First-principles data

compound & space group & method & result \\
\hline
rhombohedral SnMo6S8 & R-3 & r2SCAN & tin electric field gradient (Vzz) -12.3 ×10²¹ V/m²; EFG asymmetry (Sn) 0.00; molybdenum electric field gradient (Vzz) -2.61 ×10²¹ V/m²; EFG asymmetry (Mo) 0.98; unsigned quadrupole coupling constant (QCC) of Mo 1.39 MHz; highest nuclear quadrupole resonance frequency of molybdenum 0.369 MHz \\
cubic LiGaRh4O8 & F-43m & r2SCAN & lithium electric field gradient (Vzz) 0.00 ×10²¹ V/m²; gallium electric field gradient (Vzz) 0.00 ×10²¹ V/m²; rhodium electric field gradient (Vzz) -2.80 ×10²¹ V/m²; EFG asymmetry (Rh) 0.00 \\
monoclinic C8H8Cl2CoN2S2 & C2/c & r2SCAN+rVV10 & nitrogen electric field gradient (Vzz) -5.31 ×10²¹ V/m²; EFG asymmetry (N) 0.40; unsigned quadrupole coupling constant (QCC) of N 2.62 MHz; highest nuclear quadrupole resonance frequency of nitrogen 2.23 MHz; cobalt electric field gradient (Vzz) -5.41 ×10²¹ V/m²; EFG asymmetry (Co) 0.93 \\
monoclinic Sc2Ni6Ga & C2/m & r2SCAN & scandium electric field gradient (Vzz) 1.04 ×10²¹ V/m²; EFG asymmetry (Sc) 0.03; unsigned quadrupole coupling constant (QCC) of Sc 5.52 MHz; highest nuclear quadrupole resonance frequency of scandium 1.18 MHz; gallium electric field gradient (Vzz) -7.62 ×10²¹ V/m²; EFG asymmetry (Ga) 0.13 \\
monoclinic MgSnSiO5 & C2/c & r2SCAN & magnesium electric field gradient (Vzz) -3.47 ×10²¹ V/m²; EFG asymmetry (Mg) 0.99; unsigned quadrupole coupling constant (QCC) of Mg 16.7 MHz; highest nuclear quadrupole resonance frequency of magnesium 4.42 MHz; tin electric field gradient (Vzz) -11.5 ×10²¹ V/m²; EFG asymmetry (Sn) 0.44 \\
CaY3Rh4 & P4/mmm & r2SCAN & calcium electric field gradient (Vzz) -0.14 ×10²¹ V/m²; EFG asymmetry (Ca) 0.00; unsigned quadrupole coupling constant (QCC) of Ca 0.138 MHz; highest nuclear quadrupole resonance frequency of calcium 0.030 MHz; rhodium electric field gradient (Vzz) 0.98 ×10²¹ V/m²; EFG asymmetry (Rh) 0.89 \\
tetragonal CaRhIn6 & P4/mmm & r2SCAN & calcium electric field gradient (Vzz) 1.90 ×10²¹ V/m²; EFG asymmetry (Ca) 0.00; unsigned quadrupole coupling constant (QCC) of Ca 1.88 MHz; highest nuclear quadrupole resonance frequency of calcium 0.402 MHz; rhodium electric field gradient (Vzz) -0.99 ×10²¹ V/m²; EFG asymmetry (Rh) 0.00 \\
tetragonal Au5Ga4 & I4/m & r2SCAN & gallium electric field gradient (Vzz) -12.0 ×10²¹ V/m²; EFG asymmetry (Ga) 0.76; unsigned quadrupole coupling constant (QCC) of Ga 49.5 MHz; highest nuclear quadrupole resonance frequency of gallium 27.0 MHz \\
orthorhombic BaRh2Si & Pmmn & r2SCAN & barium electric field gradient (Vzz) -13.9 ×10²¹ V/m²; EFG asymmetry (Ba) 0.92; unsigned quadrupole coupling constant (QCC) of Ba 79.4 MHz; highest nuclear quadrupole resonance frequency of barium 45.0 MHz; rhodium electric field gradient (Vzz) -6.93 ×10²¹ V/m²; EFG asymmetry (Rh) 0.65 \\
KTl2CdCl5 & Immm & r2SCAN+rVV10 & cadmium electric field gradient (Vzz) 0.83 ×10²¹ V/m²; EFG asymmetry (Cd) 0.61 \\
monoclinic IrZn & C2/m & r2SCAN & zinc electric field gradient (Vzz) -5.11 ×10²¹ V/m²; EFG asymmetry (Zn) 0.23; unsigned quadrupole coupling constant (QCC) of Zn 15.1 MHz; highest nuclear quadrupole resonance frequency of zinc 4.48 MHz \\
tetragonal Nb5Ga2Ge & I4/mcm & r2SCAN & gallium electric field gradient (Vzz) -4.23 ×10²¹ V/m²; EFG asymmetry (Ga) 0.89; unsigned quadrupole coupling constant (QCC) of Ga 17.5 MHz; highest nuclear quadrupole resonance frequency of gallium 9.82 MHz; germanium electric field gradient (Vzz) 2.84 ×10²¹ V/m²; EFG asymmetry (Ge) 0.00 \\
SrRhPdSn2 & P4/nmm & r2SCAN & strontium electric field gradient (Vzz) 0.38 ×10²¹ V/m²; EFG asymmetry (Sr) 0.00; unsigned quadrupole coupling constant (QCC) of Sr 2.79 MHz; highest nuclear quadrupole resonance frequency of strontium 0.465 MHz; palladium electric field gradient (Vzz) -3.57 ×10²¹ V/m²; EFG asymmetry (Pd) 0.00 \\
monoclinic Mn2Pd6Sb & C2/m & r2SCAN & manganese electric field gradient (Vzz) -1.00 ×10²¹ V/m²; EFG asymmetry (Mn) 0.29; unsigned quadrupole coupling constant (QCC) of Mn 7.94 MHz; highest nuclear quadrupole resonance frequency of manganese 2.34 MHz; antimony electric field gradient (Vzz) -4.26 ×10²¹ V/m²; EFG asymmetry (Sb) 0.87 \\
orthorhombic PtZnAl2 & Cmcm & r2SCAN & zinc electric field gradient (Vzz) -7.00 ×10²¹ V/m²; EFG asymmetry (Zn) 0.37; unsigned quadrupole coupling constant (QCC) of Zn 20.6 MHz; highest nuclear quadrupole resonance frequency of zinc 6.04 MHz; aluminum electric field gradient (Vzz) 1.57 ×10²¹ V/m²; EFG asymmetry (Al) 0.89 \\
CsTl2AcBr6 & R3 & r2SCAN+rVV10 & cesium electric field gradient (Vzz) 5.62 ×10²¹ V/m²; EFG asymmetry (Cs) 0.00; unsigned quadrupole coupling constant (QCC) of Cs 0.466 MHz; highest nuclear quadrupole resonance frequency of cesium 0.100 MHz; actinium electric field gradient (Vzz) 1.23 ×10²¹ V/m²; EFG asymmetry (Ac) 0.00 \\
rhombohedral Y4Ag3In & R-3m & r2SCAN & indium electric field gradient (Vzz) -2.26 ×10²¹ V/m²; EFG asymmetry (In) 0.00; unsigned quadrupole coupling constant (QCC) of In 42.2 MHz; highest nuclear quadrupole resonance frequency of indium 7.04 MHz \\
monoclinic PbLa2Br8 & C2/m & r2SCAN+rVV10 & lead electric field gradient (Vzz) 16.8 ×10²¹ V/m²; EFG asymmetry (Pb) 0.05; lanthanum electric field gradient (Vzz) -6.19 ×10²¹ V/m²; EFG asymmetry (La) 0.53; unsigned quadrupole coupling constant (QCC) of La 30.8 MHz; highest nuclear quadrupole resonance frequency of lanthanum 6.42 MHz \\
cubic V6GeSb & Pm-3 & r2SCAN & vanadium electric field gradient (Vzz) 1.22 ×10²¹ V/m²; EFG asymmetry (V) 0.23; unsigned quadrupole coupling constant (QCC) of V 1.54 MHz; highest nuclear quadrupole resonance frequency of vanadium 0.328 MHz; germanium electric field gradient (Vzz) 0.00 ×10²¹ V/m²; antimony electric field gradient (Vzz) 0.00 ×10²¹ V/m² \\
rhombohedral GaRhF6 & R-3 & r2SCAN & gallium electric field gradient (Vzz) -0.56 ×10²¹ V/m²; EFG asymmetry (Ga) 0.00; unsigned quadrupole coupling constant (QCC) of Ga 2.31 MHz; highest nuclear quadrupole resonance frequency of gallium 1.16 MHz; rhodium electric field gradient (Vzz) -0.017 ×10²¹ V/m²; EFG asymmetry (Rh) 0.00 \\
orthorhombic AgIrF7 & Pnma & r2SCAN & silver electric field gradient (Vzz) 10.6 ×10²¹ V/m² \\
monoclinic La6Ge2BiSe3 & C2/m & r2SCAN+rVV10 & germanium electric field gradient (Vzz) 1.07 ×10²¹ V/m²; EFG asymmetry (Ge) 0.18; unsigned quadrupole coupling constant (QCC) of Ge 5.08 MHz; highest nuclear quadrupole resonance frequency of germanium 0.844 MHz; bismuth electric field gradient (Vzz) 5.22 ×10²¹ V/m²; EFG asymmetry (Bi) 0.83 \\
cubic La4AuGa12 & Im-3m & r2SCAN & lanthanum electric field gradient (Vzz) 7.93 ×10²¹ V/m²; EFG asymmetry (La) 0.00; unsigned quadrupole coupling constant (QCC) of La 39.5 MHz; highest nuclear quadrupole resonance frequency of lanthanum 8.46 MHz; gold electric field gradient (Vzz) 0.00 ×10²¹ V/m² \\
monoclinic Y2TeSeS & C2/m & r2SCAN+rVV10 & tellurium electric field gradient (Vzz) 2.74 ×10²¹ V/m²; EFG asymmetry (Te) 0.68; selenium electric field gradient (Vzz) 1.08 ×10²¹ V/m²; EFG asymmetry (Se) 0.43; sulfur electric field gradient (Vzz) 0.67 ×10²¹ V/m²; EFG asymmetry (S) 0.70 \\
monoclinic Pd8CuP2 & C2/m & r2SCAN & copper electric field gradient (Vzz) 0.41 ×10²¹ V/m²; EFG asymmetry (Cu) 0.51; unsigned quadrupole coupling constant (QCC) of Cu 2.19 MHz; highest nuclear quadrupole resonance frequency of copper 1.14 MHz; phosphorus electric field gradient (Vzz) -1.57 ×10²¹ V/m²; EFG asymmetry (P) 0.88 \\
tetragonal ScCrIr4Ga2 & P4/mmm & r2SCAN & scandium electric field gradient (Vzz) -0.82 ×10²¹ V/m²; EFG asymmetry (Sc) 0.00; unsigned quadrupole coupling constant (QCC) of Sc 4.37 MHz; highest nuclear quadrupole resonance frequency of scandium 0.937 MHz; EFG asymmetry (Cr) 0.00 \\
orthorhombic La2Ni9Zn & Cmmm & r2SCAN & lanthanum electric field gradient (Vzz) 7.29 ×10²¹ V/m²; EFG asymmetry (La) 0.07; unsigned quadrupole coupling constant (QCC) of La 36.3 MHz; highest nuclear quadrupole resonance frequency of lanthanum 7.78 MHz; zinc electric field gradient (Vzz) 7.23 ×10²¹ V/m²; EFG asymmetry (Zn) 0.83 \\
orthorhombic MgTeO3 & Pnma & r2SCAN & magnesium electric field gradient (Vzz) 1.80 ×10²¹ V/m²; EFG asymmetry (Mg) 0.12; unsigned quadrupole coupling constant (QCC) of Mg 8.65 MHz; highest nuclear quadrupole resonance frequency of magnesium 2.59 MHz; tellurium electric field gradient (Vzz) -47.4 ×10²¹ V/m²; EFG asymmetry (Te) 0.19 \\
tetragonal ordered CaRhGe0.5Si0.5 & P4mm & r2SCAN & silicon electric field gradient (Vzz) -0.33 ×10²¹ V/m²; EFG asymmetry (Si) 0.00 \\
monoclinic TiNb2Se6 & C2/m & r2SCAN+rVV10 & titanium electric field gradient (Vzz) -3.17 ×10²¹ V/m²; EFG asymmetry (Ti) 0.38; unsigned quadrupole coupling constant (QCC) of Ti 18.9 MHz; highest nuclear quadrupole resonance frequency of titanium 4.00 MHz; niobium electric field gradient (Vzz) -6.90 ×10²¹ V/m²; EFG asymmetry (Nb) 0.19 \\
rhombohedral Ni3AuBi8 & R-3 & r2SCAN & nickel electric field gradient (Vzz) -1.88 ×10²¹ V/m²; EFG asymmetry (Ni) 0.19; unsigned quadrupole coupling constant (QCC) of Ni 7.38 MHz; highest nuclear quadrupole resonance frequency of nickel 3.71 MHz \\
SrGdAgSe2S & Cmcm & r2SCAN+rVV10 & silver electric field gradient (Vzz) 1.67 ×10²¹ V/m²; EFG asymmetry (Ag) 0.36; strontium electric field gradient (Vzz) -1.89 ×10²¹ V/m²; EFG asymmetry (Sr) 0.32; unsigned quadrupole coupling constant (QCC) of Sr 13.9 MHz; highest nuclear quadrupole resonance frequency of strontium 2.30 MHz \\